crystal  symmetry  theory  remark  result
AsS₃  P4₁32  r2SCAN+rVV10  -  unit cell volume 1216 Å³; number of atoms in the cell 32; volume per atom 38.01 Å³
LuOI  P4/nmm  HSE  -  unit cell volume (Z = 2) 149.5 Å³; volume per atom 24.92 Å³
Y₂Co₃NiSi₄  C222  GGA-PBEsol  -  unit cell volume (20 atoms) 285.8 Å³
YTiInGa  F-43m  r2SCAN+D3(BJ)  not the ground state  unit cell volume 335.8 Å³; number of atoms in the cell 16
HfTi2W3N6  P3m1  GGA-PBEsol  -  unit cell volume (Z = 1) 120.6 Å³
BaCa2Mg  P4/mmm  PET-OMAD-S (machine-learned potential)  -  unit cell volume (4 atoms) 158.4 Å³
Ba3Zr2SnO9  Cmmm  r²SCAN  -  unit cell volume (30 atoms) 438.2 Å³
MgSc₂B₆  P6/mmm  PET-OMat-S (machine-learned potential)  -  unit cell volume (Z = 1) 89.23 Å³; volume per atom 9.915 Å³
LaYSiN2O2  P3m1  HSE  -  unit cell volume (7 atoms) 115.8 Å³
InGaN₂  P4/mmm  GGA-PBEsol  -  unit cell volume 44.78 Å³; number of formula units Z 1
YScGa₆N₈  C2/m  GGA-PBEsol  -  unit cell volume (Z = 2) 334.3 Å³; volume per atom 10.45 Å³
Cu₃Co₄Ni₅  Pmm2  EAM (force field)  -  unit cell volume (12 atoms) 134.3 Å³